Ni (space group Fm-3m) / GGA-PBEsol / unit cell volume (4 atoms) 41.47 Å³
monoclinic lanthanum yttrium nitride (LaY<sub>3</sub>N<sub>4</sub>) (space group #13) / r2SCAN meta-GGA / unit cell volume 250.4 Å³ / number of formula units Z 2 / volume per atom 15.65 Å³
SeAt (space group P-1) / PET-MAD-S 1.6+D3(BJ) (machine-learned potential) (remark: doubtful: it relaxed to a cell whose proportions differ from the given one's by over 8%) / unit cell volume (4 atoms) 164.5 Å³
cubic Cd<sub>4</sub>SO<sub>3</sub> (space group #215) / GGA-PBEsol / unit cell volume (8 atoms) 143.0 Å³
monoclinic gallium aluminum phosphide (GaAl<sub>5</sub>P<sub>6</sub>) (space group #6) / PET-OMAD-S (machine-learned potential) / unit cell volume 244.9 Å³ / number of formula units Z 1
tetragonal CaC<sub>4</sub>O<sub>4</sub> (calcium squarate) (space group #141) / r2SCAN meta-GGA / unit cell volume (36 atoms) 486.0 Å³ / volume per atom 13.50 Å³
orthorhombic YBO<sub>2</sub>Se (space group #36) / SG4 / unit cell volume (Z = 4) 382.3 Å³
trigonal titanium platinum beryllium antimonide (Ti<sub>3</sub>Pt<sub>3</sub>BeSb<sub>2</sub>) (space group #156) / r2SCAN meta-GGA / unit cell volume 168.5 Å³ / number of formula units Z 1
trigonal Ti-Ta-W compound TiTaW (space group #156) / EAM (force field) / unit cell volume (3 atoms) 51.78 Å³ / volume per atom 17.26 Å³
orthorhombic Pd-Cu compound Pd<sub>3</sub>Cu<sub>5</sub> (space group #65) / GGA-PBEsol / unit cell volume 202.5 Å³ / number of atoms in the cell 16
Hf2SSe3 (space group P-3m1) / CHGNet 0.3.0+D3(BJ) (machine-learned potential) / unit cell volume (12 atoms) 277.9 Å³
monoclinic platinum antimonide (Pt<sub>5</sub>Sb<sub>2</sub>) (space group #15) / r2SCAN meta-GGA / unit cell volume 519.7 Å³ / number of atoms in the cell 28 / volume per atom 18.56 Å³
LuPt2In (space group P63/mmc) / r2SCAN meta-GGA / unit cell volume 156.6 Å³ / number of atoms in the cell 8
α-mercury sulfide / HSE06+D3(BJ) / unit cell volume 137.8 Å³ / number of formula units Z 3
orthorhombic W-Mo-Ir-Pt compound WMoIrPt (space group #25) / GGA-PBEsol / unit cell volume (4 atoms) 59.14 Å³
pyrochlore lead pyrotantalate (space group #227) / r2SCAN+rVV10 / unit cell volume (Z = 8) 1224 Å³
cubic rubidium palladium fluoride (Rb<sub>3</sub>Pd<sub>4</sub>F<sub>12</sub>) (space group #229) / r2SCAN+rVV10 / unit cell volume 596.6 Å³ / number of formula units Z 2
monoclinic HfSn<sub>3</sub>SSe<sub>7</sub> (space group #8) / rev-vdW-DF2 / unit cell volume (Z = 2) 633.1 Å³
NiPdIn4 (space group P4/mmm) / OFR2 / unit cell volume (Z = 1) 122.0 Å³ / volume per atom 20.34 Å³
monoclinic yttrium silver sulfide (YAgS<sub>2</sub>) (space group #12) / PET-OMAD-S (machine-learned potential) / unit cell volume (Z = 4) 358.1 Å³ / volume per atom 22.38 Å³
rhombohedral V<sub>2</sub>N (divanadium nitride) (space group #166) / r2SCAN meta-GGA / unit cell volume (hexagonal axes, Z = 3) 94.71 Å³
KLi2VO4 (space group I-42m) / r2SCAN+rVV10 / unit cell volume 195.7 Å³ / number of formula units Z 2
cubic zirconia / r2SCAN-L / unit cell volume (12 atoms) 132.4 Å³ / volume per atom 11.03 Å³
orthorhombic hafnium manganese arsenide (HfMnAs) (space group #62) / r2SCAN meta-GGA / unit cell volume 191.2 Å³ / number of atoms in the cell 12 / volume per atom 15.93 Å³
MgCu2-type Ni<sub>2</sub>Sc / r2SCAN meta-GGA / unit cell volume (Z = 8) 321.1 Å³
tetragonal Sr-Au-Bi compound SrAu<sub>4</sub>Bi<sub>4</sub> (space group #87) / GGA-PBEsol / unit cell volume (Z = 2) 476.5 Å³
hexagonal Ti-Ag compound TiAg<sub>2</sub> (space group #191) / r2SCAN meta-GGA / unit cell volume (3 atoms) 50.82 Å³
trigonal HfSrTeO<sub>6</sub> (space group #149) / HSE06 hybrid DFT / unit cell volume 133.2 Å³ / number of formula units Z 1
tetragonal barium zirconium titanium oxide (Ba<sub>2</sub>ZrTiO<sub>6</sub>) (space group #123) / r2SCAN meta-GGA / unit cell volume 138.7 Å³ / number of formula units Z 1 / volume per atom 13.87 Å³
tetragonal Nb-Rh compound Nb<sub>2</sub>Rh<sub>3</sub> (space group #139) / PET-OMat-S (machine-learned potential) / unit cell volume (Z = 2) 160.8 Å³
TiMoSe2 (space group P-3m1) / GGA-PBE / unit cell volume (4 atoms) 68.02 Å³
orthorhombic germanium monosulfide / r2SCAN+rVV10 / unit cell volume 168.6 Å³ / number of formula units Z 4